Computed values

1. tetragonal CaPtIn₆ [P4/mmm]: r²SCAN unscreened plasma energy of free electrons 5.08 eV, least unscreened plasma energy over polarisations 4.84 eV, lowest plasmon 11.73 eV, plasmonic quality −ε1/ε2 at 633 nm 0.06, sunlight absorbed by an opaque piece 34 %, daylight through a 10 nm film 15 %
2. Mg2AgSn [P4/mmm]: r²SCAN unscreened plasma energy of free electrons 8.56 eV, least unscreened plasma energy over polarisations 8.27 eV, lowest plasmon 11.65 eV, plasmonic quality −ε1/ε2 at 633 nm 1.2, sunlight absorbed by an opaque piece 15 %, daylight through a 10 nm film 24 %
3. cubic PrTl [Pm3̄m]: r²SCAN unscreened plasma energy of free electrons 3.51 eV, lowest plasmon 4.15 eV, width of clear window above plasmon 0.00 eV, plasmonic quality −ε1/ε2 at 633 nm 0.20, sunlight absorbed by an opaque piece 38 %, daylight through a 10 nm film 20 %
4. hexagonal ScCu₅ [P6/mmm]: r²SCAN unscreened plasma energy of free electrons 5.75 eV, least unscreened plasma energy over polarisations 4.61 eV, lowest plasmon 11.10 eV, plasmonic quality −ε1/ε2 at 633 nm 0.47, sunlight absorbed by an opaque piece 30 %, daylight through a 10 nm film 33 %
5. tetragonal Nb₆MoRh [I4/mmm]: r²SCAN unscreened plasma energy of free electrons 5.74 eV, least unscreened plasma energy over polarisations 4.73 eV, lowest plasmon 10.76 eV, plasmonic quality −ε1/ε2 at 633 nm 0.30, sunlight absorbed by an opaque piece 32 %, daylight through a 10 nm film 16 %
6. orthorhombic Ti₅ON₄ [Immm]: r²SCAN unscreened plasma energy of free electrons 7.23 eV, least unscreened plasma energy over polarisations 6.67 eV, lowest plasmon 12.43 eV, plasmonic quality −ε1/ε2 at 633 nm 2.7, sunlight absorbed by an opaque piece 20 %, daylight through a 10 nm film 57 %
7. tetragonal La₂Pd₄AgGe₃ [P4̄m2]: r²SCAN unscreened plasma energy of free electrons 4.26 eV, least unscreened plasma energy over polarisations 3.51 eV, lowest plasmon 12.62 eV, plasmonic quality −ε1/ε2 at 633 nm 0.12, sunlight absorbed by an opaque piece 42 %, daylight through a 10 nm film 36 %
8. orthorhombic ReIr₂ [Cmcm]: r²SCAN unscreened plasma energy of free electrons 5.97 eV, least unscreened plasma energy over polarisations 4.02 eV, sunlight absorbed by an opaque piece 35 %, daylight through a 10 nm film 11 %, width of hyperbolic range 0.00 eV, mean interband ε2 from 800 to 2500 nm 47